{"formula": "Cd(OH)₂·2H₂O", "sg": "C2/m", "xc": "r²SCAN+rVV10", "cell volume V (22 atoms) [Å³]": 180.6}
{"formula": "Cu1 Mo1 N4 Zr2", "sg": "P6̄m2", "xc": "r2SCAN", "cell volume V (8 atoms) [Å³]": 98.40}
{"formula": "K1 Na3 S2", "sg": "P4̄m2", "xc": "PBEsol", "cell volume V (6 atoms) [Å³]": 153.6, "volume per atom [Å³]": 25.59}
{"formula": "CmZr₂F₁₂", "sg": "C2/m", "xc": "r2SCAN", "cell volume V (60 atoms) [Å³]": 793.2}
{"formula": "Mo4 S1 Se7", "sg": "P3m1", "xc": "GFN1-xTB (tight binding)", "remark": "doubtful: it relaxed to a cell whose proportions differ from the given one's by over 8%", "cell volume V [Å³]": 239.5, "number of formula units Z": 1, "volume per atom [Å³]": 19.96}
{"formula": "AgI (silver iodide)", "sg": "Pm3̄m", "xc": "PBE", "cell volume V [Å³]": 57.18, "number of atoms in the cell": 2}
{"formula": "BaCaSnO4", "sg": "Cmc21", "xc": "r2SCAN", "cell volume V (Z = 4) [Å³]": 424.9}
{"formula": "fluorite-type cobalt disilicide", "sg": "Fm3̄m", "xc": "PBE", "cell volume V [Å³]": 155.7, "number of formula units Z": 4, "volume per atom [Å³]": 12.98}
{"formula": "Bi1 O3 Ru1", "sg": "R3c", "xc": "MACE-MPA-0 (machine-learned potential)", "cell volume V (hexagonal axes, 30 atoms) [Å³]": 383.5}
{"formula": "Al2Cu", "sg": "P-3m1", "xc": "rVV10", "cell volume V [Å³]": 44.32, "number of formula units Z": 1}
{"formula": "rhombohedral C60 polymer (carbon)", "xc": "r²SCAN+rVV10", "cell volume V (hexagonal axes, 180 atoms) [Å³]": 1777}
{"formula": "F6 K1 Rb2 Tl1", "sg": "Fm3̄m", "xc": "r2SCAN", "cell volume V (40 atoms) [Å³]": 798.8}
{"formula": "Lu1 Rb1 Se2", "sg": "R3̄m", "xc": "revPBE+D3", "cell volume V (hexagonal axes) [Å³]": 361.1, "number of atoms in the cell": 12, "volume per atom [Å³]": 30.09}
{"formula": "Cu1 Mn1 O6 Te1", "sg": "Pc", "xc": "r2SCAN", "cell volume V (18 atoms) [Å³]": 185.8, "volume per atom [Å³]": 10.32}
{"formula": "Ag1 Cs2 H3", "sg": "P2₁/c", "xc": "r2SCAN", "cell volume V [Å³]": 1292, "number of atoms in the cell": 48}
{"formula": "Cu4 In3 Pb3 Ti6", "sg": "Amm2", "xc": "r²SCAN+rVV10", "cell volume V [Å³]": 564.6, "number of formula units Z": 2}
{"formula": "PbZrO₃ (PZO)", "sg": "P4mm", "xc": "MACE-MPA-0 (machine-learned potential)", "cell volume V (5 atoms) [Å³]": 75.96, "volume per atom [Å³]": 15.19}
{"formula": "C4 Ta3 Zr1", "sg": "Pmmm", "xc": "PBEsol", "cell volume V (Z = 1) [Å³]": 90.71}
{"formula": "AgIn2", "sg": "P-3m1", "xc": "PBEsol", "cell volume V (Z = 1) [Å³]": 65.28, "volume per atom [Å³]": 21.76}
{"formula": "La2 Si1 Zn1", "sg": "Amm2", "xc": "PET-OMAD-S (machine-learned potential)", "cell volume V (Z = 2) [Å³]": 204.1}
{"formula": "Zr6CuP2", "sg": "P-62m", "xc": "PBEsol", "cell volume V (9 atoms) [Å³]": 164.7, "volume per atom [Å³]": 18.30}
{"formula": "C2 P1 S3 Sc6", "sg": "C2/m", "xc": "r2SCAN", "cell volume V [Å³]": 391.0, "number of formula units Z": 2}
{"formula": "ErPt2Zn3", "sg": "P6/mmm", "xc": "PET-OMat-S (machine-learned potential)", "cell volume V (6 atoms) [Å³]": 103.8, "volume per atom [Å³]": 17.29}
{"formula": "B1 Cu1 S2", "sg": "R3m", "xc": "r2SCAN", "cell volume V (hexagonal axes) [Å³]": 159.5, "number of atoms in the cell": 12}